Task: estimate the r²SCAN+rVV10 result for orthorhombic TiBa₃As₄ (Pnma).
Answer: E above hull 26 meV per atom, cohesive energy 4.23 eV atom⁻¹ and density 5.15 g/cm3

Q: What does r2SCAN give for monoclinic Mo₂Cu₃O₁₀ (P2₁/c)?
A: The E above hull is 65 meV per atom, the cohesive energy is 4.78 eV atom⁻¹ and the density is 4.36 g/cm3.

Q: What does r2SCAN give for orthorhombic HfAt₂O₇ (Cmcm)?
A: The E above hull is 23 meV per atom, the density is 7.44 g/cm3 and the energy of formation including the spin-orbit interaction is -1.232 eV atom⁻¹.

Q: What does r²SCAN+rVV10 give for orthorhombic In₄AtBr₃ (Cmmm)?
A: The E above hull is 79 meV per atom, the density is 5.10 g/cm3 and the energy of formation including the spin-orbit interaction is -0.546 eV atom⁻¹.

Task: estimate the r2SCAN result for Li2ZrGeS4 (P2/m).
Answer: E above hull 60 meV per atom, cohesive energy 4.38 eV atom⁻¹ and density 3.43 g/cm3

Task: estimate the r2SCAN result for SrZnF5 (C2/c).
Answer: E above hull 59 meV per atom, cohesive energy 3.97 eV atom⁻¹ and density 3.72 g/cm3

Task: estimate the r2SCAN result for orthorhombic Al₄SrRaO₈ (Imm2).
Answer: E above hull 0.0 meV per atom, cohesive energy 6.21 eV atom⁻¹, density 4.63 g/cm3 and energy of formation including the spin-orbit interaction -3.323 eV atom⁻¹

Task: estimate the r²SCAN+rVV10 result for monoclinic Ga₄GeSe₇ (Pc).
Answer: E above hull 15 meV per atom, cohesive energy 3.53 eV atom⁻¹ and density 4.79 g/cm3

Task: estimate the r²SCAN+U result for Li2NiCo(PO4)2 (P21/m).
Answer: E above hull 0.0 meV per atom and density 3.82 g/cm3

Task: estimate the r²SCAN+rVV10 result for trigonal CaRbSbBr₆ (P312).
Answer: E above hull 32 meV per atom, cohesive energy 3.14 eV atom⁻¹, density 3.58 g/cm3 and energy of formation including the spin-orbit interaction -1.494 eV atom⁻¹

Task: estimate the r²SCAN+rVV10 result for triclinic C₉H₁₀Br₂O (P1̄).
Answer: E above hull 173 meV per atom, cohesive energy 4.61 eV atom⁻¹ and density 2.06 g/cm3

Task: estimate the r²SCAN+rVV10 result for orthorhombic PaRb₃Te₄ (Cmmm).
Answer: E above hull 15 meV per atom, cohesive energy 3.61 eV atom⁻¹, density 4.94 g/cm3 and energy of formation including the spin-orbit interaction -1.199 eV atom⁻¹

Q: What does r²SCAN+U give for monoclinic copper niobate (C2)?
A: The E above hull is 32 meV per atom and the density is 5.74 g/cm3.
As measured, CuNb2O6 (phase not stated) has a density of 5.6 g/cm³.

Q: What does r2SCAN give for half-Heusler SnAuEr (remark: 4f levels left out)?
A: The E above hull is 0.0 meV per atom, the density is 10.96 g/cm3 and the energy of formation including the spin-orbit interaction is -0.966 eV atom⁻¹.

Task: estimate the r2SCAN result for rhombohedral Ag₈SeCl₆ (R3̄).
Answer: E above hull 35 meV per atom, cohesive energy 2.73 eV atom⁻¹ and density 5.87 g/cm3

Task: estimate the r2SCAN result for cubic InRhTiMg (F4̄3m).
Answer: E above hull 74 meV per atom, cohesive energy 4.01 eV atom⁻¹ and density 7.25 g/cm3

Task: estimate the r2SCAN result for Rb3TlZn2F8 (P-3m1).
Answer: E above hull 114 meV per atom, cohesive energy 3.61 eV atom⁻¹, density 4.39 g/cm3 and energy of formation including the spin-orbit interaction -2.575 eV atom⁻¹

Task: estimate the r2SCAN result for Ca2GaTaO6 (C2/m).
Answer: E above hull 15 meV per atom, cohesive energy 6.23 eV atom⁻¹, density 6.14 g/cm3 and energy of formation including the spin-orbit interaction -3.031 eV atom⁻¹

Q: What does r2SCAN give for Li2MgPd3O8 (R-3m)?
A: The E above hull is 0.0 meV per atom, the cohesive energy is 4.15 eV atom⁻¹ and the density is 5.29 g/cm3.

Task: estimate the r²SCAN+rVV10 result for triclinic C₃₀H₂₆N₁₂S₂ (P1̄).
Answer: E above hull 260 meV per atom, cohesive energy 5.02 eV atom⁻¹ and density 1.46 g/cm3

Task: estimate the r²SCAN+rVV10 result for orthorhombic MgCaBaSe₃ (Cmcm).
Answer: E above hull 49 meV per atom, cohesive energy 4.42 eV atom⁻¹ and density 4.32 g/cm3

Task: estimate the r2SCAN result for RbLi7Si2O8 (C2/m).
Answer: E above hull 0.0 meV per atom, cohesive energy 4.95 eV atom⁻¹ and density 2.77 g/cm3

Task: estimate the r²SCAN+rVV10 result for trigonal SnScCsBr₆ (P312).
Answer: E above hull 60 meV per atom, cohesive energy 3.51 eV atom⁻¹, density 3.58 g/cm3 and energy of formation including the spin-orbit interaction -1.579 eV atom⁻¹

Task: estimate the r²SCAN+U result for monoclinic Cu₂Y₂O₅ (C2/m).
Answer: E above hull 69 meV per atom and density 5.84 g/cm3